When CuSc15O40Se8 (P1) is calculated with DFT (r2SCAN), the net magnetic moment μ is 0.0 μ_B/atom. We ran HISS on W2InGaO8 (Imm2) (remark: doubtful: a missing or small moment may come from starting with too little spin, or none) and found that its electronic DOS in a window of about ±0.4 eV centered on the Fermi energy is 0.163 states/eV per atom.